Simulation summary

According to GGA-PBEsol, Ag4Cl3Br in I-42m (-1.5% uniaxial deformation along [001]) has a lowest optical phonon at the zone centre (negative if imaginary) of 15.26 cm⁻¹.
At the PET-OMat-S (machine-learned potential) level, SrCr2Sb2 in P-3m1 shows a lowest optical phonon at the zone centre (negative if imaginary) of 65.61 cm⁻¹.
According to GFN1-xTB (tight binding), Ag2ClI in P3m1 has a lowest optical phonon at the zone centre (negative if imaginary) of 28.22 cm⁻¹.
At the MACE-MPA-0 (machine-learned potential) level, ZrPd3Au2 in Cmmm ((001)-plane biaxial strain: +1%) shows a lowest optical phonon at the zone centre (negative if imaginary) of 74.27 cm⁻¹.
According to GGA-PBEsol, Y2ZrCu6 in P6/mmm has a lowest optical phonon at the zone centre (negative if imaginary) of 98.25 cm⁻¹.
According to PET-OMat-S (machine-learned potential), B4P3Sb in P3m1 (+1% strain along [1-100], no Poisson relaxation) has a lowest optical phonon at the zone centre (negative if imaginary) of 99.97 cm⁻¹.
At the vdW-DF3-opt1 level, Be3ZnSe4 in P-43m (P = 5 GPa) shows a lowest optical phonon at the zone centre (negative if imaginary) of 95.67 cm⁻¹.
According to r²SCAN, FrCsAt2 in P4/mmm has a lowest optical phonon at the zone centre (negative if imaginary) of 29.36 cm⁻¹, a mean electronic relative permittivity of 3.448, a long-wavelength refractive index (mean over directions) of 1.857 and a birefringence (extraordinary less ordinary index) of 0.000.
According to r²SCAN, V4GaPb in P4/mmm has a lowest optical phonon at the zone centre (negative if imaginary) of 97.35 cm⁻¹.
At the HSE level, NaIF2 in P6_3/mmc shows a lowest optical phonon at the zone centre (negative if imaginary) of -51.41 cm⁻¹.
At the GGA-PBEsol level, Au4CuGaAs in P4/mmm shows a lowest optical phonon at the zone centre (negative if imaginary) of 42.23 cm⁻¹.
According to GGA-PBEsol, MgHfZrZn in P4mm has a lowest optical phonon at the zone centre (negative if imaginary) of 104.5 cm⁻¹, a resistivity from phonons at 300 K (in the basal plane) of 41.30 μΩ cm, a resistivity from phonons at 300 K (along c) of 92.71 μΩ cm, an electron-phonon coupling constant λ of 0.652 and an electrons' mean free path at 300 K of 3.151 nm.